First-principles data

| Formula | Space group | System | observed | Functional | Remark | Result |
|---|---|---|---|---|---|---|
| YFeScCrN4 | C2/m | - | - | r²SCAN | - | largest atom-resolved magnetic moment 3.06 μB; saturation magnetic polarisation Js 0.00 T; Fermi-level spin polarization magnitude 0.00 %; min(E_non-FM) − EFM -134.9 meV per magnetic atom |
| gillespite (BaFeSi4O10) | - | - | density 3.402 g/cm³ (gillespite), bulk modulus 62 GPa (gillespite I (tetragonal), single crystal, isothermal, static compression) | r²SCAN+U | - | rigidity modulus 28.6 GPa; Young's modulus E 77.4 GPa; Poisson ratio (ν) 0.36; volumetric mass density 3.35 g cm⁻³; bulk modulus B 82.7 GPa; universal elastic anisotropy index 1.0 |
| monoclinic benzene (C6H6) | - | at p = 1.5 GPa | - | r²SCAN+D3(BJ) | - | computed E_gap 4.29 eV |
| cubic yttrium sesquioxide | - | vacancy–Zr complex (VY–ZrY) | - | HSE | the host may rearrange around Zr_Y–v_Y(+1) | total magnetisation (charge state +1) 1 μB |
| MoTa2V3C3 | P3m1 | - | - | PET-OMat-S (machine-learned potential) | - | lowest q = 0 optical phonon frequency ν_opt (minus sign if imaginary) 49.69 cm⁻¹ |
| Mn2FeWO6 | P1 | - | - | r²SCAN+U and HSE06 | signs depend on the cell's orientation | piezoelectric coefficient e21 0.43 C/m2; piezoelectric coefficient e22 -0.19 C/m2; piezoelectric coefficient e23 0.22 C/m2; piezoelectric coefficient e24 -0.43 C/m2; piezoelectric coefficient e25 -0.15 C/m2; piezoelectric coefficient e26 0.27 C/m2 |
| NbNiRuZn | I-4m2 | - | - | r²SCAN | - | bare plasma frequency ωpl 4.36 eV; Fermi-surface rms average of vF 5.27 ×10⁵ m/s; ρ·λ 13.8 ×10⁻¹⁶ Ω m²; minimum plasma energy ħω_p 2.20 eV; ωp,max 6.89 eV; figure of merit ρλ along the optimal transport axis 5.61 ×10⁻¹⁶ Ω m² |
| ErMnO3 | Pnma | - | - | r²SCAN+U | - | pressure dependence ∂νi/∂P of the highest-frequency vibration 4.4 cm-1/GPa; Grüneisen constant of the highest-frequency vibration 1.26; lowest Grüneisen parameter among modes from 50 cm-1 upward 0.65; elastic bulk modulus 180 GPa |